compound & symmetry & functional & result \\
\hline
trigonal Ta2NbMoP4 & P3m1 & GGA-PBEsol & cell volume 121.2 Å³; number of formula units Z 1; volume per atom 15.15 Å³ \\
HfRhCu$_{2}$ & P4/mmm, No. 123 & r²SCAN & cell volume (4 atoms) 57.40 Å³ \\
Ca$_{3}$CoScO$_{6}$ & R$\bar{3}$c, No. 167 & r²SCAN & unit cell volume (hexagonal axes) 759.7 Å³; number of atoms in the cell 66 \\
K$_{2}$CaOsO$_{6}$ & Fm$\bar{3}$m, No. 225 & GGA-PBE & cell volume V 591.2 Å³; number of atoms in the cell 40; volume per atom 14.78 Å³ \\
Hf3NbO8 & P-4m2 & SevenNet-0 (machine-learned potential) & unit cell volume 134.5 Å³; number of atoms in the cell 12 \\
PbLa$_{2}$ZrO$_{6}$ & P2$_{1}$/c, No. 14 & SevenNet-0+D3(BJ) (machine-learned potential) & conventional cell volume 328.2 Å³; number of formula units Z 2; volume per atom 16.41 Å³ \\
C15 TaBe$_{2}$ & - & r2SCAN+rVV10 & cell volume (24 atoms) 274.3 Å³ \\
Mg$_{2}$Ga$_{2}$O$_{3}$ & P2$_{1}$/m, No. 11 & r²SCAN & conventional cell volume 502.3 Å³; number of atoms in the cell 42 \\